Calculated properties

| Compound | Space group | Case | Theory | Bulk modulus [GPa] | measured |
|---|---|---|---|---|---|
| RbPdO6Br | P312 | - | DFT (LDA) | 68 | - |
| Cs2B12I12 | R-3 | - | r2SCAN+rVV10 | 11 | - |
| CaCoTeO6 | Cc, #9 | - | r2SCAN+U | 118 | - |
| TiPdCuAu | I-4m2, #119 | - | SevenNet-0 (machine-learned potential) | 172 | - |
| La2Pd4GeSb3 | P-4m2 | - | SevenNet-0 (machine-learned potential) | 98 | - |
| rock-salt ZnS | - | - | DFT (LDA) | 110 | bulk modulus = 103.6 GPa (6-coordinate, high-pressure phase) |
| BaCr(PO4)2 | P-3, #147 | - | r2SCAN+U | 60 | - |
| V3Mo2Ru | Cmmm, #65 | - | DFT (r2SCAN) | 251 | - |
| Tl2GeO3 | Cmc21 | - | DFT (r2SCAN) | 19 | - |
| Zr5In | Cmmm | - | DFT-PBEsol | 102 | - |
| ordered Hf0.25Ti0.75Al2 | Cm, #8 | - | PET-OMat-S (machine-learned potential) | 104 | - |
| BaCo4InO7 | P1 | - | r2SCAN+U | 131 | - |
| Ta3HgN | Cmcm, #63 | - | DFT-PBEsol | 221 | - |
| ErIr2Si2 | I4/mmm, #139 | - | DFT (r2SCAN) | 195 | - |
| Ca3Al2O6 | R-3c, #167 | - | DFT (r2SCAN) | 114 | - |
| Ca2Ag2GaSn3 | Cm, #8 | pressurized to 0.5 GPa | DFT-PBEsol | 60 | - |
| LuMg4Al3Cr4S16 | P2/m, #10 | - | DFT (r2SCAN) | 84 | - |
| Fe4PtCo3 | C2/m, #12 | - | SevenNet-0 (machine-learned potential) | 204 | - |
| Hf4InGaC2 | P-6m2, #187 | - | DFT-PBEsol | 144 | - |
| KCuO2 | P4/mbm, #127 | - | r2SCAN+U | 59 | - |
| AgAlS2 | P-4m2, #115 | - | DFT (r2SCAN) | 71 | - |
| Cs4KCuO2Te | P4/mmm, #123 | - | DFT-PBEsol | 21 | - |
| RuAsSe | P21, #4 | - | DFT (r2SCAN) | 147 | - |
| NdMnAsO | P4/nmm, #129 | - | DFT (r2SCAN) | 76 | - |